Within PBE, orthorhombic Hf₃Ni₂Sc in Fmm2 is found to have a total spin moment of 0.00 μB per formula unit. Within r2SCAN, monoclinic HgMnO₂Se₂Sr₂ in Cm is found to have a total spin moment of 0.00 μB per formula unit. HgAsP in I212121 was studied in r2SCAN, where its total spin moment equals 0.00 μB per formula unit. cubic Cs₃O₄Sb in I4̄3m was studied in r²SCAN+rVV10, where its total spin moment equals 0.00 μB per formula unit. RaMo6O12 in I4/m was studied in HSE06, where its total spin moment equals 0.00 μB per formula unit. orthorhombic BaCo₂Si in Pmmn was studied in WC (remark: another spin order may be lower), where its total spin moment equals 2.34 μB per formula unit. rhombohedral B₅Hf₂LiMg in R3m was studied in r2SCAN, where its total spin moment equals 0.00 μB per formula unit. tetragonal B₂BeO₄ in I4̄ was studied in r2SCAN, where its total spin moment equals 0.00 μB per formula unit. rock-salt cobalt monoxide was studied in MS2 (remark: not the ground state), where its total spin moment equals 2.58 μB per formula unit. tetragonal CoPt₄ in I4/mmm was studied in WC, where its total spin moment equals 2.84 μB per formula unit. Ti4TaV in C2/m was studied in r2SCAN, where its total spin moment equals 0.00 μB per formula unit. Within r2SCAN, hexagonal CoPt₃ in P6̄m2 is found to have a total spin moment of 3.22 μB per formula unit. Within r²SCAN+D4, monoclinic I₈Li₇ in C2/m is found to have a total spin moment of 0.00 μB per formula unit. Ba2InSbO6 in Fm-3m was studied in r2SCAN, where its total spin moment equals 0.00 μB per formula unit. tetragonal INU in P4/nmm was studied in r²SCAN+rVV10, where its total spin moment equals 2.00 μB per formula unit. tetragonal FeWZn₂ in P4/mmm was studied in r2SCAN (remark: another spin order may be lower), where its total spin moment equals 2.85 μB per formula unit. Within r2SCAN, Sr2LaO3 in Immm is found to have a total spin moment of 0.00 μB per formula unit. Within r²SCAN+rVV10, rhombohedral AgF₆NO₂ in R3̄ is found to have a total spin moment of 0.00 μB per formula unit. Within r2SCAN, tetragonal Fe₅V₃Zn₂ in P4mm is found to have a total spin moment of 6.35 μB per formula unit. Within r2SCAN, β-gallia is found to have a total spin moment of 0.00 μB per formula unit. Within HSE06, triclinic AsMnSe₄ in P1̄ (remark: another spin order may be lower) is found to have a total spin moment of 2.38 μB per formula unit. Within r2SCAN, monoclinic Ac₂O₁₃Si₂Ti₃ in Cm is found to have a total spin moment of 0.00 μB per formula unit. Within r²SCAN+rVV10, monoclinic Bi₂FeTe₅ in Pm is found to have a total spin moment of 0.00 μB per formula unit. Within r2SCAN, tetragonal Mn₂Ni₉W in P4/mmm is found to have a total spin moment of 0.00 μB per formula unit.